Within r2SCAN, TiZr₂Ba₃O₉ (P4/mmm) is found to have a cell volume (15 atoms) of 213.2 Å³ and a volume per atom of 14.21 Å³. Within PBEsol, ordered Sn₀.₇₅Si₀.₁₂₅Ge₀.₁₂₅O₂ (Immm) is found to have a unit cell volume of 538.9 Å³, a number of atoms in the cell of 48 and a volume per atom of 11.23 Å³. HgPbRb₂F₆ (Fm3̄m) was studied in r2SCAN, where its volume of the unit cell equals 811.2 Å³, its number of atoms in the cell equals 40 and its volume per atom equals 20.28 Å³. CuPt-ordered Ga₂AsSb (R3m) was studied in PBE (remark: doubtful), where its unit cell volume (hexagonal axes) equals 323.6 Å³ and its number of formula units Z equals 3. Within PET-OMAD-S (machine-learned potential), Hf3TiO8 (Pmmm) is found to have a cell volume (12 atoms) of 122.9 Å³. Within HSE06, Ni₂Cu₄Pd (P1̄) is found to have a unit cell volume (Z = 1) of 83.68 Å³. Zn₆Pd₃Ti₂Zr (Imm2) was studied in HISS, where its unit cell volume equals 361.9 Å³ and its number of atoms in the cell equals 24. Within MACE-MPA-0+D3(BJ) (machine-learned potential), GeHfO₄ (P312) (remark: doubtful: it relaxed to a cell whose proportions differ from the given one's by over 8%) is found to have a unit cell volume of 274.8 Å³ and a number of atoms in the cell of 12. Within PET-OMat-S (machine-learned potential), alpha-gallium mononitride is found to have a conventional cell volume (Z = 2) of 47.02 Å³. Mg₇Sb (P6̄m2) was studied in OFR2, where its conventional cell volume (8 atoms) equals 176.2 Å³. Within r2SCAN, Zn₆Ag₂Pd (P6̄2m) is found to have a unit cell volume of 134.9 Å³ and a number of atoms in the cell of 9. bismuth orthoniobate (BiNbO₄) (Cmcm) was studied in r2SCAN, where its unit cell volume equals 420.7 Å³ and its number of formula units Z equals 4.